Computed values

Sc6PtCu5 [Cmmm, orthorhombic], (010) surface, slab thickness = 20.5 Å by r2SCAN+SOC (remark: doubtful: it includes the strain energy of another functional's geometry) -> surface energy σ 1.44 J m-2
Sc6Ir7Ga16 [Fm-3m, cubic] by r2SCAN, with independent particles -> k_film(365 nm) 1.75, film refractive index at 365 nm 2.52
TaTi2Mo9 [Immm, orthorhombic] by DFT (r2SCAN) -> volume 15.7 Å³ per atom
Sc8Si3Te4S [R-3m, rhombohedral] by DFT (r2SCAN) (remark: metallic, and in good metals electrons carry most of the heat) -> Pugh ratio (K/G) 1.52, longitudinal wave speed c_L 5.58 km/s, shear-wave speed c_s 3.30 km/s, v_m 3.66 km/s, Debye characteristic temperature 385 K, theoretical minimum κ_L 0.85 W/mK
ScMnFe4 [F-43m] by DFT (r2SCAN) -> imaginary part of the interband dielectric function at 3 eV 13, imaginary part of the interband dielectric function at 5 eV 8.7
LiCl·H2O [Cmcm, orthorhombic] by DFT (r2SCAN) -> Li-projected ⟨ω_ph⟩ 278 1/cm, O-projected ⟨ω_ph⟩ 399 1/cm, H-projected ⟨ω_ph⟩ 1664 1/cm, Cl-projected ⟨ω_ph⟩ 136 1/cm
NpSi [P21/m] by DFT (PBEsol) -> β (conventional cell) 90.39 °
Ge(PO4)F [Pnma, orthorhombic], T/K = 600 by DFT (r2SCAN) -> median speed of heat-carrying phonons along the lowest-κ direction 2.4 km/s, median phonon scattering time for heat-carrying modes in the direction of poorest heat conduction 4.9 ps
Ba4ZnNb3O12 [Im-3m] by DFT (r2SCAN) -> electric field gradient asymmetry η at the niobium nucleus 0.00, Nb NQCC (absolute value) 95.5 MHz, max. NQR freq. (Nb) 15.9 MHz
YPdP [P6_3/mmc, hexagonal], biaxially strained by +1% in the (0001) plane by hybrid DFT (HSE06) -> strain energy per atom 3.652 meV/atom, mean in-plane stress (negative in compression) 3.053 GPa
K4CdGa12Sb6P4 [I-43m, cubic], temperature: 900, bands: hse06, carriers: electrons, doping: 19 by AMSET without the carriers' screening of phonons (r2SCAN's bands fitted to HSE06's, with spin-orbit coupling) -> AMSET-predicted Seebeck coefficient α at 900 K for 10¹⁹ cm⁻³ electron doping -437 μV K⁻¹, AMSET-calculated power factor (PF) at 900 K, maximised over electron concentration 58.1 μW/(cm K²), AMSET-calculated best-axis power factor (PF) at 900 K, maximized over electron concentration 58.1 μW/(cm K²), best-to-worst-axis S²σ ratio at 900 K from AMSET, at the electron concentration that maximizes the best-axis S²σ 1.0, maximum n-type thermoelectric figure of merit at 900 K for an assumed κ_L 1.90
KNaMgO2 [C2/c, monoclinic] by DFT (r2SCAN) -> energy above the convex hull 8 meV/atom, crystal binding energy relative to isolated atoms 3.81 eV per atom, density ρ 2.60 g/cc
GaZr2(PO4)3 [R-3c, rhombohedral], (11-20) surface, outermost layer 2 O, subsurface half a plane of O, P, half a plane of O, 2 P, 2 O and 4 O by DFT (r2SCAN) -> E − E_VBM of occupied surface states 2.74 eV, directionally averaged tensile surface stress -0.1 N/m
calcium indium sulfide (CaIn2S4) [Cmcm, orthorhombic] by DFT (r2SCAN) -> energy above the convex hull 27 meV/atom, crystal binding energy relative to isolated atoms 3.90 eV per atom, density ρ 4.34 g/cc [measured: CaIn2S4 (spinel, Fd-3m): density 4.198 g/cm³ (X-ray density)]
La4Zr3O12 [P-1] by DFT (r2SCAN) -> E(VB) − E(VB−1) 0.01 eV
MnFeNi4 [Pmmm, orthorhombic] by AM05 -> net magnetic moment μ 1.26 μ_B/atom
VMo3 [Fm-3m, cubic] by DFT (r2SCAN) -> average second-order on-site IFC of V atoms 190 N/m, average second-order on-site IFC of Mo atoms 244 N/m
La2MnCoSi6 [Amm2], -2.25% biaxial strain in the (001) plane, other dimensions held by MACE-MPA-0 (machine-learned potential) -> strain energy per atom 13.82 meV/atom, mean in-plane stress (negative in compression) -5.973 GPa
SrZn2N2 [C2/m, monoclinic] by DFT (r2SCAN) -> second-order elastic constant C44 77.9 GPa, second-order elastic constant C55 71.6 GPa, second-order elastic constant C66 65.4 GPa, second-order elastic constant C15 3.4 GPa, second-order elastic constant C25 8.1 GPa, second-order elastic constant C35 2.3 GPa
SrNbN3 [Immm, orthorhombic] by DFT (r2SCAN) -> formation energy from the elements -0.96 eV per atom
Cs3Pu3SbSe8 [R-3m, rhombohedral] by r2SCAN+rVV10 -> intraband plasma frequency 0.26 eV, root-mean-square Fermi velocity 0.34 ×10⁵ m/s, λ × ρ_0 339 ×10⁻¹⁶ Ω m², lowest free-carrier plasma energy 0.05 eV, largest principal value of ω_p 0.32 eV, ρλ product along the best axis 238 ×10⁻¹⁶ Ω m²
Y3ONTe2 [Pnma, orthorhombic], T/K = 600 by DFT (r2SCAN) -> median mean free path of heat carriers 8.8 nm, median group velocity v_g of the heat carriers 1.9 km/s, median phonon lifetime (heat-carrying modes) 4.5 ps
Hf4CoAg [P4/mmm, tetragonal] by DFT (PBEsol) (remark: without LO-TO splitting) -> highest-frequency Γ mode without LO–TO splitting 178 1/cm
RbScPb [P4/nmm] by DFT (r2SCAN) -> minimum Sc–Pb interatomic distance 2.97 angstrom, minimum Rb–Pb interatomic distance 3.89 angstrom
Ca6N3Br2F [P-3m1, trigonal] by DFT (r2SCAN) -> electron effective mass in the ab plane 0.59 m_0, electron effective mass along c 1.2 m_0
FePd5Au6 [Immm, orthorhombic] by DFT (r2SCAN) -> electric field gradient (EFG) V_zz at iron nuclei 5.05 ×10²¹ V/m², electric field gradient asymmetry η at the iron nucleus 0.00
Mg2Cd2ZnTe5 [Imm2, orthorhombic] by r2SCAN0 -> computed smallest direct gap 3.137 eV, median optical transition energy 6.399 eV
Cs4H2S [I-42d, tetragonal] by r2SCAN+rVV10 -> electron effective mass in the ab plane 1.4 m_0, electron effective mass along c 0.52 m_0
Nb2VC2 [C2/m, monoclinic] by DFT (r2SCAN) -> electric field gradient (EFG) V_zz at vanadium nuclei -8.14 ×10²¹ V/m², electric field gradient asymmetry η at the vanadium nucleus 0.46, V NQCC (absolute value) 10.2 MHz, max. NQR freq. (V) 2.14 MHz
Zr5Os4Ag [P4/mmm, tetragonal], interchange of one Ag atom and one Os atom, charge: 0 by DFT (r2SCAN) -> ΔE for site exchange of a nearby atom pair 0.46 eV
La2PdSiO6 [P-1, triclinic] by DFT (r2SCAN) -> density ρ 5.90 g/cc, decomposition energy ΔE_d (compound minus competing phases) 76 meV/atom, crystal binding energy relative to isolated atoms 6.29 eV per atom
CmPd3, (111) thin film, ca. 7 Å thick by DFT (PBEsol) (remark: not the ground state) -> density of electronic states g(E) within roughly 0.2 eV on either side of the Fermi level 0.409 states/eV per atom, spin polarization around the Fermi energy 7.95 %, max. atomic spin moment m_s 6.646 μB